DFT (r2SCAN) gives cubic Ti$_3$CBi in Pm$\bar{3}$m, No. 221 a volume of the unit cell of 79.20 Å³ and a number of formula units Z of 1. r²SCAN+rVV10 predicts that rhombohedral In$_2$Al$_3$Sb$_4$As in R3m, No. 160 has a volume of the unit cell (hexagonal axes) of 902.9 Å³, a number of formula units Z of 3 and a volume per atom of 30.10 Å³.